formula, space group, method, result
Rh7Sn6Zr4, #229, r2SCAN, nearest neighbours (Rh–Sn) 2.67 Å; nearest neighbours (Zr–Rh) 3.02 Å
Pd3Sr3Zn, #63, r2SCAN, nearest neighbours (Pd–Zn) 2.61 Å; nearest neighbours (Pd–Pd) 2.83 Å; nearest neighbours (Sr–Pd) 3.09 Å
YFe2SiB, I4mm, r2SCAN, nearest neighbours (Fe–B) 2.21 Å; nearest neighbours (Si–B) 2.28 Å; nearest neighbours (Y–B) 2.79 Å
Hf3MoZn2, #65, r2SCAN, nearest neighbours (Hf–Mo) 2.81 Å; nearest neighbours (Hf–Zn) 2.85 Å
Sr2EuPaO6, C2/m, r2SCAN, nearest neighbours (Pa–O) 2.18 Å; nearest neighbours (Eu–O) 2.29 Å; nearest neighbours (Sr–O) 2.49 Å
Cu3Te4, #12, r2SCAN, nearest neighbours (Cu–Cu) 2.65 Å; nearest neighbours (Cu–Te) 2.68 Å
Rh6ScY5, #65, r2SCAN, nearest neighbours (Sc–Rh) 2.87 Å; nearest neighbours (Y–Rh) 2.87 Å
AlCo4GaLa2, #164, r2SCAN, nearest neighbours (Co–Al) 2.43 Å; nearest neighbours (Co–Ga) 2.43 Å; nearest neighbours (La–Co) 2.74 Å